Computed values

Q: What does r2SCAN meta-GGA give for Y6SnSe3S2 (C2/m)?
A: The E_above_hull is 44 meV/atom, the crystal binding energy relative to isolated atoms is 5.36 eV per atom, the total DOS at the Fermi energy is 0.33 per eV per atom, the γ_bare is 9.4 mJ/(mol K²), the density ρ is 5.46 g cm⁻³ and the formation energy with SOC is -1.900 eV per atom.

Task: estimate the r2SCAN meta-GGA result for Y2IrCu2 (C2/c).
Answer: E_above_hull 66 meV/atom, crystal binding energy relative to isolated atoms 5.09 eV per atom, total DOS at the Fermi energy 0.48 per eV per atom, γ_bare 5.70 mJ/(mol K²), density ρ 8.62 g cm⁻³ and formation energy with SOC -0.458 eV per atom

Task: estimate the r2SCAN meta-GGA result for Pd3RhO6 (Cmmm).
Answer: E_above_hull 101 meV/atom, crystal binding energy relative to isolated atoms 4.04 eV per atom, total DOS at the Fermi energy 0.29 per eV per atom, γ_bare 6.8 mJ/(mol K²) and density ρ 7.63 g cm⁻³

Q: What does r2SCAN meta-GGA give for Sr2ZnGeN (P21/m)?
A: The E_above_hull is 53 meV/atom, the crystal binding energy relative to isolated atoms is 3.39 eV per atom, the total DOS at the Fermi energy is 0.39 per eV per atom, the γ_bare is 4.55 mJ/(mol K²) and the density ρ is 4.67 g cm⁻³.

Q: What does r2SCAN meta-GGA give for CrMnCo2 (I4/mmm)?
A: The E_above_hull is 152 meV/atom, the crystal binding energy relative to isolated atoms is 4.00 eV per atom, the total DOS at the Fermi energy is 0.74 per eV per atom, the γ_bare is 6.96 mJ/(mol K²) and the density ρ is 7.76 g cm⁻³.

Q: What does r2SCAN meta-GGA give for Sr3Ga2 (P4/mbm)?
A: The E_above_hull is 57 meV/atom, the crystal binding energy relative to isolated atoms is 2.57 eV per atom, the total DOS at the Fermi energy is 0.78 per eV per atom, the γ_bare is 9.20 mJ/(mol K²) and the density ρ is 3.86 g cm⁻³.

Q: What does r2SCAN+rVV10 give for RbAgPuTeSe2 (P21/m)?
A: The E_above_hull is 19 meV/atom, the crystal binding energy relative to isolated atoms is 3.82 eV per atom, the total DOS at the Fermi energy is 0.44 per eV per atom, the γ_bare is 6.24 mJ/(mol K²), the density ρ is 6.47 g cm⁻³ and the formation energy with SOC is -1.227 eV per atom.

Q: What does r2SCAN meta-GGA give for Ca2Au9Sn (R-3m)?
A: The E_above_hull is 101 meV/atom, the crystal binding energy relative to isolated atoms is 3.54 eV per atom, the total DOS at the Fermi energy is 0.28 per eV per atom, the γ_bare is 7.9 mJ/(mol K²), the density ρ is 13.11 g cm⁻³ and the formation energy with SOC is -0.360 eV per atom.

Q: What does r2SCAN meta-GGA give for Mn7SnN2 (P4/mmm)?
A: The E_above_hull is 0.0 meV/atom, the crystal binding energy relative to isolated atoms is 3.87 eV per atom, the total DOS at the Fermi energy is 0.47 per eV per atom, the γ_bare is 11.1 mJ/(mol K²), the density ρ is 6.71 g cm⁻³ and the formation energy with SOC is -0.322 eV per atom.

Task: estimate the r2SCAN+rVV10 result for AuSnTe4 (P2/m).
Answer: E_above_hull 78 meV/atom, crystal binding energy relative to isolated atoms 2.94 eV per atom, total DOS at the Fermi energy 0.38 per eV per atom, γ_bare 5.34 mJ/(mol K²), density ρ 7.15 g cm⁻³ and formation energy with SOC -0.054 eV per atom

Q: What does r2SCAN meta-GGA give for Rb2NbTe3O12 (R-3m)?
A: The E_above_hull is 17 meV/atom, the crystal binding energy relative to isolated atoms is 4.36 eV per atom, the total DOS at the Fermi energy is 0.17 per eV per atom, the γ_bare is 7.2 mJ/(mol K²), the density ρ is 5.07 g cm⁻³ and the formation energy with SOC is -1.637 eV per atom.

Q: What does r2SCAN meta-GGA give for Cr3RuIr4 (Pmma)?
A: The E_above_hull is 0.0 meV/atom, the crystal binding energy relative to isolated atoms is 5.88 eV per atom, the total DOS at the Fermi energy is 0.69 per eV per atom, the γ_bare is 12.96 mJ/(mol K²), the density ρ is 15.61 g cm⁻³ and the formation energy with SOC is -0.228 eV per atom.

Q: What does r2SCAN meta-GGA give for Sr8MgPd2 (C2/m)?
A: The E_above_hull is 81 meV/atom, the crystal binding energy relative to isolated atoms is 2.41 eV per atom, the total DOS at the Fermi energy is 0.87 per eV per atom, the γ_bare is 22.7 mJ/(mol K²) and the density ρ is 3.52 g cm⁻³.

Task: estimate the r2SCAN meta-GGA result for SrAg3Zn2 (Cmcm).
Answer: E_above_hull 10 meV/atom, crystal binding energy relative to isolated atoms 2.44 eV per atom, total DOS at the Fermi energy 0.38 per eV per atom, γ_bare 5.46 mJ/(mol K²) and density ρ 7.17 g cm⁻³

Task: estimate the r2SCAN meta-GGA result for Sr2AlSi (P21/m).
Answer: E_above_hull 33 meV/atom, crystal binding energy relative to isolated atoms 3.37 eV per atom, total DOS at the Fermi energy 0.55 per eV per atom, γ_bare 5.16 mJ/(mol K²) and density ρ 3.13 g cm⁻³

Task: estimate the r2SCAN meta-GGA result for ZrCr3Ge2 (P63/mmc).
Answer: E_above_hull 91 meV/atom, crystal binding energy relative to isolated atoms 4.22 eV per atom, total DOS at the Fermi energy 0.41 per eV per atom, γ_bare 5.76 mJ/(mol K²) and density ρ 6.94 g cm⁻³